DFT results

Task: estimate the HSE06 result for CoCuCl$_{3}$ in C2/m, No. 12.
Answer: calculated band gap 2.68 eV

Q: What does LDA give for W$_{3}$TaSe$_{7}$Te in P3m1, No. 156 (remark: doubtful: the cells may be in different spin or electronic states, so their differences needn't come from the stated change)?
A: The near-Fermi-level density of states (DOS, window half-width ≈ 0.4 eV) is 0.262 states/eV per atom.

In experiments on Pd2Sn (Pnma), the density is 11.08 g/cm³ (paolovite, calculated from cell, X-ray).
Task: estimate the r²SCAN result for Pd2Sn in Pnma.
Answer: crystal density 10.92 g cm⁻³, decomposition energy (negative if stable) -12 meV/atom, E$_{coh}$ 4.35 eV per atom and DOS at the Fermi level 0.36 per eV per atom

Q: What does r2SCAN with HSE06 band edges give for a missing sulfur atom in ordered Mg$_{0.8}$Cd$_{0.2}$S in I$\bar{4}$m2, No. 119 (Wyckoff position 4f (0, 0.5, 0.05))?
A: The number of unpaired electrons in the +2 charge state is 0.00, the number of unpaired electrons in the 0 charge state is 0.00 and the number of unpaired electrons in the -1 charge state is 1.

Task: estimate the r²SCAN result for ordered La$_{3}$In$_{0.5}$Al$_{0.5}$ in P4/mmm, No. 123.
Answer: Re(ε) at 633 nm -14 and imaginary part of the dielectric function at 633 nm 28

Task: estimate the HSE06 result for RuFeO$_{4}$(001) surface in P2$_{1}$/c, No. 14 (top layer 2 O, then FeRu, from the bulk band edges).
Answer: surface electron affinity χ 5.55 eV

Task: estimate the r²SCAN result for ordered Ba$_{0.2}$Sr$_{0.8}$Tl in P4/mmm, No. 123.
Answer: shortest Sr–Tl distance 3.52 Å and shortest Ba–Tl distance 3.69 Å

Q: What does r²SCAN give for Pd$_{3}$CuF$_{9}$ in Cc, No. 9?
A: The energy separation to the next valence band of the same spin is 0.00 eV.

Task: estimate the r²SCAN result for RbSc(SeO3)2 in P63mc.
Answer: 4p orbital population per Rb atom (occupied states) 6.0, centroid of the occupied Rb 4p PDOS (E$_{VBM}$ = 0) -8.55 eV, 3d orbital population per Sc atom (occupied states) 1.2, centroid of the occupied Sc 3d PDOS (E$_{VBM}$ = 0) -3.09 eV, 4p orbital population per Se atom (occupied states) 2.1 and centroid of the occupied Se 4p PDOS (E$_{VBM}$ = 0) -4.61 eV

Task: estimate the r²SCAN result for AuRu$_{2}$Nb in P4/mmm, No. 123.
Answer: EFG tensor eigenvalue V$_{zz}$ for Nb -1.29 ×10²¹ V/m², η of the EFG at Nb 0.00, Nb quadrupolar coupling constant C$_{Q}$ (absolute value) 9.96 MHz, highest zero-field quadrupole resonance frequency of the Nb nuclei 1.66 MHz and EFG tensor eigenvalue V$_{zz}$ for Ru 3.62 ×10²¹ V/m²

Q: What does r2SCAN with HSE06 band edges give for sulfur substituting for oxygen in GaGeO$_{3}$ in P$\bar{3}$1m, No. 162 (under the most favorable growth conditions for the defect) (remark: further charges may be stable)?
A: The defect formation enthalpy with the Fermi energy at midgap is 1.12 eV.

Q: What does r²SCAN give for Ru$_{5}$Hf$_{4}$Mg in P4/mmm, No. 123?
A: The DOS(E$_{F}$) (with SOC) is 0.37 per eV per atom and the atomization energy per atom with SOC is 6.34 eV per atom.